AgAl in I41/amd / DFT-r2SCAN / unit cell volume: 131.7 Å³ / number of formula units Z: 4
orthorhombic HfWTi<sub>2</sub>O<sub>8</sub> in Pmmm / DFT-PBEsol / unit cell volume: 134.1 Å³ / number of formula units Z: 1
monoclinic TiSe<sub>2</sub> in P2<sub>1</sub>/c / CHGNet 0.3.0 (machine-learned potential) / unit cell volume (Z = 4): 248.2 Å³ / volume per atom: 20.68 Å³
TaMo2WCN3 in P3m1 / DFT-r2SCAN / unit cell volume: 82.57 Å³ / number of atoms in the cell: 8 / volume per atom: 10.32 Å³
monoclinic MgSn<sub>3</sub>PbSe<sub>5</sub> in Cm / DFT-PBEsol / unit cell volume (Z = 2): 515.2 Å³
KO<sub>3</sub>Cl phase II / MACE-MPA-0+D3(BJ) (machine-learned potential) / unit cell volume (hexagonal axes): 263.2 Å³ / number of atoms in the cell: 15 / volume per atom: 17.55 Å³
tetragonal Au<sub>4</sub>Pd<sub>4</sub>Ge in I4/mmm / DFT-HSE06 / unit cell volume: 293.4 Å³ / number of formula units Z: 2 / volume per atom: 16.30 Å³
Mg3Y3LuCo2 in Pm / PET-OMat-S (machine-learned potential) / unit cell volume (9 atoms): 211.8 Å³